{"formula": "AlMoTi", "sg": "P63/mmc", "xc": "PET-MAD-S 1.6 (machine-learned potential)", "unit cell volume (6 atoms) [Å³]": 93.59, "volume per atom [Å³]": 15.60}
{"formula": "LiTi3Se6", "sg": "P-3m1", "xc": "PBE+D3(BJ)", "unit cell volume [Å³]": 193.6, "number of formula units Z": 1}
{"formula": "scheelite-type scandium vanadate", "xc": "DFT (LDA)", "unit cell volume [Å³]": 238.8, "number of formula units Z": 4}
{"formula": "NiCoBaP2", "sg": "I-4m2", "xc": "SevenNet-0 (machine-learned potential)", "unit cell volume (Z = 2) [Å³]": 182.2, "volume per atom [Å³]": 18.22}
{"formula": "BaRh3Ge2", "sg": "P6/mmm", "xc": "MS-B86bl", "unit cell volume (6 atoms) [Å³]": 109.2}
{"formula": "IrAsSe", "sg": "P213", "xc": "DFT-PBEsol", "unit cell volume (Z = 4) [Å³]": 210.0, "volume per atom [Å³]": 17.50}
{"formula": "W2CsO6", "sg": "Fd-3m", "xc": "DFT-r2SCAN", "unit cell volume (Z = 8) [Å³]": 1103}
{"formula": "α-quartz germanium dioxide", "sg": "P3221", "xc": "DFT-PBE", "unit cell volume [Å³]": 129.3, "number of formula units Z": 3, "volume per atom [Å³]": 14.37}
{"formula": "CoPtO2 delafossite", "xc": "DFT-PBE", "unit cell volume (hexagonal axes) [Å³]": 126.2, "number of atoms in the cell": 12}
{"formula": "SnCd2Se4", "sg": "I-4", "xc": "r2SCAN+rVV10", "unit cell volume [Å³]": 394.5, "number of formula units Z": 2, "volume per atom [Å³]": 28.18}
{"formula": "Bi4Y2S9", "sg": "P-3c1", "xc": "r2SCAN+rVV10", "unit cell volume (Z = 2) [Å³]": 793.5}
{"formula": "Zn2MgCs2Te4", "sg": "Ibam", "xc": "DFT-r2SCAN", "unit cell volume [Å³]": 1310, "number of atoms in the cell": 36, "volume per atom [Å³]": 36.39}
{"formula": "MgKSb", "sg": "P4/nmm", "xc": "DFT (LDA)", "unit cell volume [Å³]": 177.8, "number of formula units Z": 2}
{"formula": "ZrNa2GeSe4", "sg": "P2/m", "xc": "r2SCAN+rVV10", "unit cell volume (8 atoms) [Å³]": 185.4}
{"formula": "Cs9Ni8O17", "sg": "P1", "xc": "r2SCAN+U", "unit cell volume (34 atoms) [Å³]": 750.0}
{"formula": "GaEu3", "sg": "Fm-3m", "xc": "DFT-PBEsol", "unit cell volume (Z = 4) [Å³]": 435.8, "volume per atom [Å³]": 27.24}
{"formula": "Al2GaInN4", "sg": "P3m1", "xc": "DFT-PBEsol", "unit cell volume [Å³]": 95.08, "number of formula units Z": 1}
{"formula": "CuNiYSi2", "sg": "I-4m2", "xc": "DFT-r2SCAN", "unit cell volume [Å³]": 151.6, "number of atoms in the cell": 10}
{"formula": "PbNiTeO6", "sg": "P-31c", "xc": "r2SCAN+U", "unit cell volume [Å³]": 214.9, "number of atoms in the cell": 18}
{"formula": "WSTe", "sg": "P63mc", "xc": "r2SCAN+D3(BJ)", "unit cell volume (6 atoms) [Å³]": 127.3}
{"formula": "MgAg4Au", "sg": "C2/m", "xc": "DFT-r2SCAN", "unit cell volume [Å³]": 208.4, "number of atoms in the cell": 12, "volume per atom [Å³]": 17.37}
{"formula": "PuNaRbBr6", "sg": "P-31c", "xc": "r2SCAN+rVV10", "unit cell volume [Å³]": 670.9, "number of formula units Z": 2}
{"formula": "tantalum pentoxide (Ta2O5)", "sg": "Cmmm", "xc": "DFT-PBE", "unit cell volume (14 atoms) [Å³]": 198.0, "volume per atom [Å³]": 14.15}
{"formula": "GaB3N2P2", "sg": "Amm2", "xc": "DFT (LDA)", "unit cell volume [Å³]": 162.0, "number of atoms in the cell": 16}